First-principles data

compound, symmetry, theory, result, expt.
Ni3S, C2/m, r²SCAN, energy above the hull (EAH) 114 meV/atom; atomization energy per atom 4.38 eV/atom; N(E_F) 0.63 per eV per atom; Sommerfeld constant without mass enhancement 5.96 mJ/(mol K²); volumetric mass density 7.38 g/cc, -
Pd2Pt3Ga, C2/m, r²SCAN, energy above the hull (EAH) 70 meV/atom; atomization energy per atom 4.95 eV/atom; N(E_F) 0.98 per eV per atom; Sommerfeld constant without mass enhancement 13.86 mJ/(mol K²); volumetric mass density 16.03 g/cc; ΔH_f (incl. SOC) -0.259 eV/atom, -
MgZn2Al, Cmcm, r²SCAN, energy above the hull (EAH) 99 meV/atom; atomization energy per atom 2.09 eV/atom; N(E_F) 0.18 per eV per atom; Sommerfeld constant without mass enhancement 1.72 mJ/(mol K²); volumetric mass density 4.43 g/cc, -
Sc4GeAs2S, P2/m, r²SCAN, energy above the hull (EAH) 20 meV/atom; atomization energy per atom 5.14 eV/atom; N(E_F) 0.15 per eV per atom; Sommerfeld constant without mass enhancement 2.80 mJ/(mol K²); volumetric mass density 4.51 g/cc, -
Sr3Pt3Al, Cmcm, r²SCAN, energy above the hull (EAH) 29 meV/atom; atomization energy per atom 4.64 eV/atom; N(E_F) 0.43 per eV per atom; Sommerfeld constant without mass enhancement 7.14 mJ/(mol K²); volumetric mass density 8.37 g/cc; ΔH_f (incl. SOC) -0.888 eV/atom, -
La2Ti3VO10, C222, r²SCAN+U, energy above the hull (EAH) 68 meV/atom; N(E_F) 0.07 per eV per atom; Sommerfeld constant without mass enhancement 2.9 mJ/(mol K²); volumetric mass density 5.53 g/cc, -
CaIrIn, P-62m, r²SCAN, energy above the hull (EAH) 64 meV/atom; atomization energy per atom 4.37 eV/atom; N(E_F) 0.38 per eV per atom; Sommerfeld constant without mass enhancement 2.70 mJ/(mol K²); volumetric mass density 8.92 g/cc; ΔH_f (incl. SOC) -0.479 eV/atom, -
Ba2Eu2BiAsO, I4mm, r²SCAN+rVV10, energy above the hull (EAH) 9 meV/atom; atomization energy per atom 4.39 eV/atom; N(E_F) 0.11 per eV per atom; Sommerfeld constant without mass enhancement 1.89 mJ/(mol K²); volumetric mass density 6.85 g/cc; ΔH_f (incl. SOC) -1.852 eV/atom, -
CuMnFeS4, P4122, r²SCAN, energy above the hull (EAH) 46 meV/atom; atomization energy per atom 3.99 eV/atom; N(E_F) 0.07 per eV per atom; Sommerfeld constant without mass enhancement 1.12 mJ/(mol K²); volumetric mass density 4.21 g/cc, -
Ba2Pd3Bi5, Ibam, r²SCAN+rVV10, energy above the hull (EAH) 49 meV/atom; atomization energy per atom 3.67 eV/atom; N(E_F) 0.42 per eV per atom; Sommerfeld constant without mass enhancement 9.9 mJ/(mol K²); volumetric mass density 9.68 g/cc; ΔH_f (incl. SOC) -0.597 eV/atom, -
FeRh4Ir4, I4/mmm, r²SCAN, energy above the hull (EAH) 23 meV/atom; atomization energy per atom 6.15 eV/atom; N(E_F) 1.08 per eV per atom; Sommerfeld constant without mass enhancement 22.77 mJ/(mol K²); volumetric mass density 16.56 g/cc; ΔH_f (incl. SOC) -0.063 eV/atom, -
Fe3Si, I4/mmm, r²SCAN, energy above the hull (EAH) 20 meV/atom; atomization energy per atom 4.86 eV/atom; N(E_F) 0.41 per eV per atom; Sommerfeld constant without mass enhancement 3.84 mJ/(mol K²); volumetric mass density 7.03 g/cc, "Fe3Si (D0_3, Fm-3m): density = 7.25 g/cm³ (from lattice parameters)"
Y2MoC2, P42/mnm, r²SCAN, energy above the hull (EAH) 6 meV/atom; atomization energy per atom 6.25 eV/atom; N(E_F) 0.39 per eV per atom; Sommerfeld constant without mass enhancement 4.60 mJ/(mol K²); volumetric mass density 6.08 g/cc, -
Sr2Ag3Sn4Ge, P-4m2, r²SCAN, energy above the hull (EAH) 49 meV/atom; atomization energy per atom 3.24 eV/atom; N(E_F) 0.36 per eV per atom; Sommerfeld constant without mass enhancement 8.5 mJ/(mol K²); volumetric mass density 6.74 g/cc; ΔH_f (incl. SOC) -0.327 eV/atom, -
RuBe2, P63/mmc, r²SCAN, energy above the hull (EAH) 91 meV/atom; atomization energy per atom 4.97 eV/atom; N(E_F) 0.61 per eV per atom; Sommerfeld constant without mass enhancement 4.29 mJ/(mol K²); volumetric mass density 6.97 g/cc, -
MgPt6Sn, P4/mmm, r²SCAN, energy above the hull (EAH) 0.0 meV/atom; atomization energy per atom 5.40 eV/atom; N(E_F) 0.74 per eV per atom; Sommerfeld constant without mass enhancement 14.00 mJ/(mol K²); volumetric mass density 17.35 g/cc; ΔH_f (incl. SOC) -0.481 eV/atom, -
Ba3LaIn4, P4/mmm, r²SCAN, energy above the hull (EAH) 50 meV/atom; atomization energy per atom 3.00 eV/atom; N(E_F) 0.44 per eV per atom; Sommerfeld constant without mass enhancement 8.40 mJ/(mol K²); volumetric mass density 5.70 g/cc, -
ZrRhPtIn, I-4m2, r²SCAN, energy above the hull (EAH) 38 meV/atom; atomization energy per atom 5.67 eV/atom; N(E_F) 0.17 per eV per atom; Sommerfeld constant without mass enhancement 1.64 mJ/(mol K²); volumetric mass density 12.11 g/cc; ΔH_f (incl. SOC) -0.861 eV/atom, -
Eu2Co12P7, P-6, r²SCAN, energy above the hull (EAH) 3 meV/atom; atomization energy per atom 4.66 eV/atom; N(E_F) 0.41 per eV per atom; Sommerfeld constant without mass enhancement 20.4 mJ/(mol K²); volumetric mass density 8.04 g/cc, -
SrAu6Ge3, R3, r²SCAN, energy above the hull (EAH) 100 meV/atom; atomization energy per atom 3.59 eV/atom; N(E_F) 0.41 per eV per atom; Sommerfeld constant without mass enhancement 9.7 mJ/(mol K²); volumetric mass density 11.46 g/cc; ΔH_f (incl. SOC) -0.196 eV/atom, -
Ba4La4Cu4O9(BO3)3, Pmm2, r²SCAN+U, energy above the hull (EAH) 79 meV/atom; N(E_F) 0.06 per eV per atom; Sommerfeld constant without mass enhancement 5.0 mJ/(mol K²); volumetric mass density 5.87 g/cc, -
La3CuN3, P4/mmm, r²SCAN, energy above the hull (EAH) 28 meV/atom; atomization energy per atom 5.58 eV/atom; N(E_F) 0.20 per eV per atom; Sommerfeld constant without mass enhancement 3.29 mJ/(mol K²); volumetric mass density 6.99 g/cc, -
ScNi2Al4, Pnma, r²SCAN, energy above the hull (EAH) 54 meV/atom; atomization energy per atom 4.55 eV/atom; N(E_F) 0.39 per eV per atom; Sommerfeld constant without mass enhancement 6.44 mJ/(mol K²); volumetric mass density 4.34 g/cc, -
HfZr4Zn3, P4/mmm, r²SCAN, energy above the hull (EAH) 24 meV/atom; atomization energy per atom 4.42 eV/atom; N(E_F) 0.67 per eV per atom; Sommerfeld constant without mass enhancement 12.64 mJ/(mol K²); volumetric mass density 7.84 g/cc; ΔH_f (incl. SOC) -0.226 eV/atom, -
Fe5RuIr6, Immm, r²SCAN, energy above the hull (EAH) 57 meV/atom; atomization energy per atom 6.15 eV/atom; N(E_F) 0.65 per eV per atom; Sommerfeld constant without mass enhancement 18.5 mJ/(mol K²); volumetric mass density 15.81 g/cc; ΔH_f (incl. SOC) -0.119 eV/atom, -
YZr4S8, R-3m, r²SCAN, energy above the hull (EAH) 7 meV/atom; atomization energy per atom 5.84 eV/atom; N(E_F) 0.32 per eV per atom; Sommerfeld constant without mass enhancement 9.9 mJ/(mol K²); volumetric mass density 4.00 g/cc, -
Rb4Cu3Cl10, I4/mmm, r²SCAN+rVV10, energy above the hull (EAH) 15 meV/atom; atomization energy per atom 3.23 eV/atom; N(E_F) 0.23 per eV per atom; Sommerfeld constant without mass enhancement 9.0 mJ/(mol K²); volumetric mass density 3.61 g/cc, -
Pt2Ag2Au3, C2/m, r²SCAN, energy above the hull (EAH) 46 meV/atom; atomization energy per atom 3.92 eV/atom; N(E_F) 0.35 per eV per atom; Sommerfeld constant without mass enhancement 5.74 mJ/(mol K²); volumetric mass density 17 g/cc; ΔH_f (incl. SOC) -0.007 eV/atom, -
LaYNiPt, Amm2, r²SCAN, energy above the hull (EAH) 26 meV/atom; atomization energy per atom 5.40 eV/atom; N(E_F) 0.73 per eV per atom; Sommerfeld constant without mass enhancement 6.84 mJ/(mol K²); volumetric mass density 8.85 g/cc; ΔH_f (incl. SOC) -0.788 eV/atom, -
Ca2InBi5, I4/mmm, r²SCAN+rVV10, energy above the hull (EAH) 78 meV/atom; atomization energy per atom 2.91 eV/atom; N(E_F) 0.48 per eV per atom; Sommerfeld constant without mass enhancement 9.12 mJ/(mol K²); volumetric mass density 8.71 g/cc; ΔH_f (incl. SOC) -0.429 eV/atom, -
Ca6IrZn2, P21/c, r²SCAN, energy above the hull (EAH) 71 meV/atom; atomization energy per atom 2.70 eV/atom; N(E_F) 0.64 per eV per atom; Sommerfeld constant without mass enhancement 13.50 mJ/(mol K²); volumetric mass density 3.31 g/cc; ΔH_f (incl. SOC) -0.180 eV/atom, -
Ca2NiRuSn4, Amm2, r²SCAN, energy above the hull (EAH) 5 meV/atom; atomization energy per atom 3.98 eV/atom; N(E_F) 0.37 per eV per atom; Sommerfeld constant without mass enhancement 6.96 mJ/(mol K²); volumetric mass density 6.80 g/cc; ΔH_f (incl. SOC) -0.463 eV/atom, -